{"formula": "In₃SrBa₂", "sg": "Cmmm", "xc": "r²SCAN", "shear modulus μ [GPa]": 14.9, "Young's modulus [GPa]": 37.7, "Poisson's ratio": 0.26, "mass density [g/cm^3]": 5.29, "bulk modulus [GPa]": 26.6}
{"formula": "CrHgO₄", "sg": "Cmcm", "xc": "r²SCAN", "principal EFG component V_zz at the Cr site [×10²¹ V/m²]": -0.54, "EFG asymmetry parameter η at the Cr site": 0.15, "abs(C_Q) for Cr [MHz]": 1.95, "maximum chromium nuclear quadrupole resonance (NQR) frequency [MHz]": 0.977}
{"formula": "Sr₂SnO₈H₈", "sg": "P2₁/c", "xc": "r2SCAN+rVV10", "shear modulus μ [GPa]": 20.3, "Young's modulus [GPa]": 54.5, "Poisson's ratio": 0.34, "mass density [g/cm^3]": 3.77, "bulk modulus [GPa]": 56.8, "elastic anisotropy (universal index)": 3.0}
{"formula": "GaPt₅P", "sg": "P4/mmm", "case": "-4.5% axial strain along [110] at fixed cross-section", "xc": "r2SCAN+SOC", "electronic density of states near the Fermi level (within about 0.2 eV) [states/eV per atom]": 0.176, "ΔE vs. the undeformed cell [meV/atom]": 45.62, "uniaxial stress σ (positive in tension) [GPa]": -23.55}
{"formula": "SiAsSe₃", "sg": "R3̄", "xc": "HSE", "calculated single-layer band gap [eV]": 2.75}
{"formula": "monoclinic ZrO2", "sg": "P21/c", "case": "C on O's site next to Ta on Zr's site", "xc": "PBE0", "ε(+5/−1) − E_v [eV]": 3.08}
{"formula": "La3Ni4Si4", "sg": "Immm", "case": "(010) surface, ending in La3Ni4Si4 over La3Ni4Si4", "xc": "r²SCAN", "azimuthally averaged tensile surface stress [N/m]": 1.3}
{"formula": "VBaTeO₆", "sg": "P3̄1c", "xc": "r²SCAN", "E_f [eV atom⁻¹]": -2.23}
{"formula": "ErTlS₂", "sg": "R3̄m", "xc": "r2SCAN+rVV10", "electron band mass [m_0]": 0.90}
{"formula": "ReMoTiS₆", "sg": "Cm", "xc": "r2SCAN+rVV10", "electronic density of states near the Fermi level (within about 0.2 eV) [states/eV per atom]": 0.172}
{"formula": "GeAs₄S₈", "sg": "F4̄3m", "xc": "r²SCAN", "remark": "signs depend on the cell's orientation", "ionic Pockels coefficient r41 [pm/V]": 2.55}
{"formula": "Ir₃La₆P", "sg": "P2₁/m", "case": "193Ir nuclear gamma resonance (NGR) spectrum", "xc": "r²SCAN", "mean isomer shift δ with respect to metallic iridium [mm/s]": 3.54}
{"formula": "AlFeTi", "sg": "Pnma", "xc": "r²SCAN", "principal EFG component V_zz at the Ti site [×10²¹ V/m²]": 1.91, "EFG asymmetry parameter η at the Ti site": 0.06, "abs(C_Q) for Ti [MHz]": 11.4, "maximum titanium nuclear quadrupole resonance (NQR) frequency [MHz]": 2.45, "principal EFG component V_zz at the Fe site [×10²¹ V/m²]": 5.65, "EFG asymmetry parameter η at the Fe site": 0.05}
{"formula": "Cd3ZnTe4", "sg": "Amm2", "case": "-1.5% uniaxial strain along [100]", "xc": "bond-order (force field)", "lowest q = 0 optical phonon frequency ν_opt (minus sign if imaginary) [1/cm]": 49.20}
{"formula": "Y4Ru3Au", "sg": "P4/mmm", "xc": "r²SCAN", "orbital-resolved DOS at E_F for Y 4d (eV⁻¹ per Y atom)": 0.35, "orbital-resolved DOS at E_F for Ru 4d (eV⁻¹ per Ru atom)": 0.43, "orbital-resolved DOS at E_F for Au 5d (eV⁻¹ per Au atom)": 0.095}
{"formula": "Rh₂NdGe₂", "sg": "I4/mmm", "xc": "r²SCAN", "shear modulus μ [GPa]": 72.5, "Young's modulus [GPa]": 184, "Poisson's ratio": 0.27, "mass density [g/cm^3]": 9.11, "bulk modulus [GPa]": 135, "elastic anisotropy (universal index)": 0.28}